PdNiV (Pmmn, #59)
functional: DFT-r2SCAN
magnitude of the Ni quadrupole coupling constant: 8.56 MHz
highest zero-field quadrupole resonance frequency of the Ni nuclei: 4.83 MHz
electric field gradient Vzz at Pd: 7.88 ×10²¹ V/m²
Pd-site field-gradient asymmetry parameter: 0.30
magnitude of the Pd quadrupole coupling constant: 126 MHz
highest zero-field quadrupole resonance frequency of the Pd nuclei: 37.1 MHz

InAu6Cu2 (C2/m, #12)
functional: DFT-r2SCAN
color coordinate L*: 84
a* (CIELAB colour): 8
CIE 1976 b* coordinate: 11
chroma C*: 13

Pt2Rh5Fe (I4/mmm, #139)
functional: DFT-r2SCAN
maximum local spin magnetic moment μ_spin within a sphere: 3.39 μ_B

CsCl-type CuY
functional: optB86b-vdW
unit-cell parameter a: 3.448 angstrom
experimental value: a = 3.476 Å (CsCl type, 298 K)

Ir2TiGe (I4/mmm)
functional: DFT-r2SCAN
shortest Ir–Ge distance: 2.70 angstrom
shortest Ir–Ti distance: 2.70 angstrom

ZnAu7Sr2 (P-4m2, #115)
functional: DFT-r2SCAN
450 nm reflectance: 44 %
550 nm reflectance: 53 %
633 nm reflectance: 67 %
650 nm reflectance: 67 %

Mg2Pt (I4/mcm)
functional: DFT-r2SCAN
calculated VBM–CBM gap: 0.00 eV

Ba2IrO5 (Pnma)
functional: DFT-r2SCAN
hole effective mass along [010]: 1.7 m_0
hole effective mass along [100]: 10 m_0